DFT results

formula  space group  theory  volume after relaxation with a machine-learning interatomic potential instead of DFT [Å³ per atom]  ΔEf with both energy and relaxation from an ML potential instead of DFT [eV/atom]  MLIP energy above competing phases (MLIP-relaxed structure, no DFT relaxation) [meV atom⁻¹]
Ta16InS3  P4mm  a learned potential, on a structure that the potential relaxed and DFT didn't  17.94  -0.265  87
NbCu3  P6/mmm  a learned potential, on a structure that the potential relaxed and DFT didn't  13.70  0.257  257
Ca2V2Si3O12  I41/acd  a learned potential, on a structure that the potential relaxed and DFT didn't  10.97  -3.021  89